Simulation summary

r2SCAN meta-GGA gives WScBiO₆ (P3̄1c) a bulk modulus B_0 of 142 GPa.